Computed values

compound  space group  system  method  remark  E_surf [J m⁻²]
hieratite (K2SiF6)  -  (111) surface plane  r2SCAN meta-GGA  -  0.1
NiNb2 (113)  Fmmm, No. 69  treated as non-magnetic  r2SCAN meta-GGA  -  2.3
AsTeSe4 (110)  C2/m, No. 12  -  r2SCAN+rVV10  -  0.2
Pt5MoSi (113)  P4/mmm, No. 123  -  r2SCAN meta-GGA  -  1.7
Pd2NiTi (010)  Cmcm, No. 63  treated as non-magnetic  r2SCAN meta-GGA  -  2.1
GdCoAl4  Pmma  (101) surface  r2SCAN meta-GGA  -  1.6
VSCl (013)  Pmmn, No. 59  -  r2SCAN+D4  -  0.3
Na5HCl4 (11-20)  R-3m, No. 166  slab thickness = 3.9 Å  DFT (PBEsol)  -  0.3
Be4Ni5Si2 (011)  Immm, No. 71  treated as non-magnetic  r2SCAN meta-GGA  -  2.2
PbKP (11-20)  P6_3mc, No. 186  slab thickness = 8.3 Å  DFT-LDA  doubtful: it includes the strain energy of another functional's geometry  0.5
PbTi6Te (100)  Pm-3, No. 200  -  r2SCAN+rVV10  -  1.7
GaFeMnTi (100)  F-43m, No. 216  -  r2SCAN+rVV10  -  2.1